DFT results

r2SCAN+rVV10 gives Ba4HgI5 (space group Immm) an absolute local spin moment on Hg including SOC of 0.41 μB.
r2SCAN+rVV10 predicts that C2H6O6P2Pu (space group P2_1/c, monoclinic) has an absolute local spin moment on Pu including SOC of 3.37 μB and a total spin mag. moment incl. SO coupling of 3.84 μB per formula unit.